Calculated properties

crystal, space group, theory, result, measured
cubic Na2PdCuH6, #225, r2SCAN meta-GGA, crystal density 4.18 g/cc; cohesive energy E_c 2.61 eV atom⁻¹; D(E_F) 0.119 per eV per atom, -
tetragonal MnIrPtZn, #99, r2SCAN meta-GGA, crystal density 15.03 g/cc; energy relative to the most stable decomposition products 62 meV per atom; cohesive energy E_c 4.87 eV atom⁻¹; D(E_F) 0.57 per eV per atom, -
orthorhombic Gd2FeC2Br, #38, r²SCAN+rVV10, crystal density 7.46 g/cc; energy relative to the most stable decomposition products 65 meV per atom; cohesive energy E_c 5.80 eV atom⁻¹; D(E_F) 0.05 per eV per atom, -
orthorhombic Li3SbS4, #31, DFT (PBE), crystal density 2.51 g/cc; energy relative to the most stable decomposition products -11 meV per atom; cohesive energy E_c 3.33 eV atom⁻¹, -
tetragonal Cu4SnS5, #82, r2SCAN meta-GGA, crystal density 4.71 g/cc; energy relative to the most stable decomposition products 0 meV per atom; cohesive energy E_c 3.77 eV atom⁻¹; D(E_F) 0.52 per eV per atom, -
monoclinic SrGeSe2, #9, r²SCAN+rVV10, crystal density 4.61 g/cc; energy relative to the most stable decomposition products 57 meV per atom; cohesive energy E_c 4.13 eV atom⁻¹, -
K2LiInP2, Ibam, r²SCAN+rVV10, crystal density 2.93 g/cc; cohesive energy E_c 2.85 eV atom⁻¹, -
trigonal SrLaCu2Sb2, #164, r2SCAN meta-GGA, crystal density 6.48 g/cc; energy relative to the most stable decomposition products 54 meV per atom; cohesive energy E_c 3.98 eV atom⁻¹; D(E_F) 0.38 per eV per atom, -
monoclinic WSe2, #12, r²SCAN+rVV10, crystal density 8.86 g/cc; energy relative to the most stable decomposition products 96 meV per atom; cohesive energy E_c 5.12 eV atom⁻¹; D(E_F) 0.14 per eV per atom, "WSe2 (P63/mmc): cohesive energy 5.13 eV per atom (heats of formation); WSe2 (hexagonal, P63/mmc): density 9 g/cm³"
monoclinic Na2FeTeO6, #5, r²SCAN+U, crystal density 4.38 g/cc; energy relative to the most stable decomposition products 23 meV per atom, -
Pd3S, Cmcm, r2SCAN meta-GGA, crystal density 9.24 g/cc; energy relative to the most stable decomposition products -5 meV per atom; cohesive energy E_c 4.08 eV atom⁻¹; D(E_F) 0.247 per eV per atom, "Pd3S (orthorhombic high-temperature phase, Ama2): density 9.58 g/cm³ (quenched, direct density measurement)"
CaCu2Ga, R-3m, r2SCAN meta-GGA, crystal density 5.20 g/cc; energy relative to the most stable decomposition products 13 meV per atom; cohesive energy E_c 3.47 eV atom⁻¹; D(E_F) 0.38 per eV per atom, -